DFT results

compound; space group; system; functional; remark; result
La3 Mg5; Cmmm; -; r²SCAN; -; "wavelength of the reflectance dip 460 nm; R_min at the reflectivity dip 53 %"
Au2MnAl; Fm-3m; (100) surface, ending in half a plane of MnAl over 2 Au; r²SCAN; -; vacuum work function 4.2 eV
a-ZnO-In2O3 (molar ratio 87.6:12.4); -; -; r²SCAN+rVV10; "a learned potential made the glass; this method failed its lab check; its conductivities tend to be low"; Allen–Feldman thermal conductivity κ_AF at T = 600 K 0.835 W/(m·K)
Hf1 O4 Si1; I41/amd; vacancy–Si complex (V(O)–Si(Hf)); PBE0; -; "pairing energy (Si(Hf)^{0} + V(O)^{+2} -> (Si(Hf)–V(O))^{+2}, positive if bound) 1.31 eV; pairing energy (Si(Hf)^{0} + V(O)^{0} -> (Si(Hf)–V(O))^{0}, positive if bound) 0.43 eV; pairing energy (Si(Hf)^{-1} + V(O)^{0} -> (Si(Hf)–V(O))^{-1}, positive if bound) 0.79 eV; pairing energy (Si(Hf)^{-2} + V(O)^{0} -> (Si(Hf)–V(O))^{-2}, positive if bound) 0.99 eV"
Ce1 K2 Li2 S4; C2/m; -; r²SCAN; -; "mean net atomic charge of K from Bader analysis 0.83 e; mean net atomic charge of Li from Bader analysis 0.87 e; mean net atomic charge of Ce from Bader analysis 1.96 e; mean net atomic charge of S from Bader analysis -1.34 e"
Eu2Fe2Ge2C; C2/m; -; r²SCAN; -; "magnetic polarization J 1.26 T; spin polarization P at the Fermi energy 56 %"
BaAl3Si; I4mm; -; r²SCAN; -; "Im ε_inter at ħω = 3 eV 18; Im ε_inter at ħω = 5 eV 4.8"
Bi2 Y5 Zn1; Pnma; -; r²SCAN+rVV10; -; "Bader volume averaged over Y sites 20.5 Å³; Bader volume averaged over Zn sites 36.1 Å³; Bader volume averaged over Bi sites 43.4 Å³"
GdFe4P12; Im-3; -; r²SCAN; -; "ħω_p 1.45 eV; rms Fermi velocity ⟨v_F²⟩^(1/2) 2.11 ×10⁵ m/s; ρλ 56.6 ×10⁻¹⁶ Ω m²; transport spin polarization P_t 17 %"
O1 Zr2; P312; -; r²SCAN; -; "mean net atomic charge of Zr from Bader analysis 0.74 e; mean net atomic charge of O from Bader analysis -1.48 e"
Ca5 O12 V3; Pnma; -; r²SCAN+U; -; "nearest-neighbour V–O distance 1.69 Å; nearest-neighbour Ca–O distance 2.28 Å"
Ag2 I6 Pu1; R3; -; r²SCAN+rVV10; -; net spin moment 0.4 Bohr magnetons per atom
In1 La4 N1 Sn1; Cmcm; -; r²SCAN; -; "V_zz(In) -0.25 ×10²¹ V/m²; asymmetry parameter η of the In EFG tensor 0.48; size of the In NMR quadrupolar coupling C_Q 4.59 MHz; In NQR frequency ν_NQR (highest line) 0.751 MHz; V_zz(Sn) -6.98 ×10²¹ V/m²; asymmetry parameter η of the Sn EFG tensor 0.32"
Br1 Cl7 Mn3; P3m1; -; r²SCAN+U+rVV10; -; net spin moment 1.2 Bohr magnetons per atom
RbPt2S3; R-3m; at 600 K; r²SCAN; -; "percentage ratio of third-order to harmonic forces under classical thermal sampling 23; % of heat-carrying phonon scattering from 4ph processes 23; percentage of κ_lat carried by phonon coherences 13"
Ti2Pd3/CdSe (10-10); -; -; r²SCAN; -; interfacial energy per unit area (γ_int) 0.29 J/m²